rev-vdW-DF2 run on Ag2MoTe4 [No. 111] finished: mean atomic volume = 31.7 Å³/atom